Calculated properties

Sr2Pd3InSn4 [P-4m2]; r2SCAN meta-GGA; cell volume (Z = 1) 242.5 Å³
Rb4OBrI [I4mm, no. 107]; DFT (PBEsol); cell volume 523.4 Å³; number of atoms in the cell 14
Ba2Cu2CdS4 [P-4m2]; r2SCAN meta-GGA; cell volume (9 atoms) 201.1 Å³; volume per atom 22.34 Å³
ZrSb3 [P21/m]; r2SCAN+D4; cell volume 1239 Å³; number of formula units Z 12